Computed values

| Compound | Space group | System | Functional | Remark | Result |
|---|---|---|---|---|---|
| ZnPbSeTe | No. 9 | - | DFT-PBEsol | - | mass density 7.011 g/cm3; nearest-neighbor distance averaged over all atoms 2.595 Å; lattice constant a 8.733 Å; b lattice parameter 10.88 Å; length of lattice vector c 6.434 Å; conventional-cell β 132.1 ° |
| amorphous Zr70B30 | - | - | DFT-r2SCAN | a learned potential made the glass | ρ 6.179 g/cm3; mean coordination number 11.437; mean bond length 2.926 Å; formation energy relative to the pure elements -0.209 eV/atom |
| Ti2SiO6 | No. 82 | - | r2SCAN+rVV10 | - | mass density 3.19 g/cm3; energy relative to competing phases 46 meV/atom; cohesive energy 6.75 eV/atom |
| MoVSiC3 | No. 156 | - | DFT-r2SCAN | - | mass density 5.088 g/cm3; nearest-neighbor distance averaged over all atoms 1.928 Å; lattice constant a 3.104 Å; length of lattice vector c 8.252 Å; average nearest-neighbor distance at the 4-coordinate Mo site 2.049 Å |
| a-Hf0.88Te0.12O2 | - | - | r2SCAN+rVV10 | a learned potential made the glass | ρ 8.74 g/cm3 |
| a-Ge0.18Si0.25Sb0.08Se0.49 | - | - | r2SCAN+rVV10 | a learned potential made the glass | ρ 4.037 g/cm3; E-modulus 26.517 GPa; mean coordination number 2.943; mean bond length 2.409 Å; formation energy relative to the pure elements -0.200 eV/atom |
| Co5Fe | No. 65 | - | DFT-r2SCAN | - | mass density 8.86 g/cm3; cohesive energy 4.71 eV/atom; DOS at the Fermi level 0.56 per eV per atom |
| V7Te10 | P-1 | - | r2SCAN+rVV10 | - | mass density 6.48 g/cm3; energy relative to competing phases 13 meV/atom; cohesive energy 4.08 eV/atom; DOS at the Fermi level 0.40 per eV per atom |
| a-Ge0.07Sb0.1Te0.7S0.13 | - | - | r2SCAN+rVV10 | a learned potential made the glass | ρ 5.348 g/cm3; E-modulus 19.649 GPa; mean coordination number 2.383; mean bond length 2.718 Å; formation energy relative to the pure elements 0.029 eV/atom |
| TaCrF6 | No. 123 | P4/mmm order with 67% unlike pairs | DFT-PBEsol | - | mass density 4.316 g/cm3; nearest-neighbor distance averaged over all atoms 1.969 Å |
| MgCdSb4 | C2 | - | r2SCAN+rVV10 | - | mass density 5.57 g/cm3; energy relative to competing phases 28 meV/atom; cohesive energy 2.51 eV/atom |
| NiCu3O6 | No. 12 | - | r2SCAN+U | - | mass density 5.42 g/cm3; energy relative to competing phases 131 meV/atom; DOS at the Fermi level 0.27 per eV per atom |